Calculations on AlIn2Sb3 (space group Cm) with PBEsol yield an energy relative to the Cm order with 44% unlike pairs of -5.240 meV/atom.